r²SCAN gives AgAu7In2Bi2 (space group C2/m) a 450 nm reflectance of 71 %, a 550 nm reflectance of 81 %, a 633 nm reflectance of 82 % and a 650 nm reflectance of 82 %.
r²SCAN gives Zr6Zn23As (space group Fm-3m) a 450 nm reflectance of 52 %, a 550 nm reflectance of 52 %, a 633 nm reflectance of 53 % and a 650 nm reflectance of 54 %.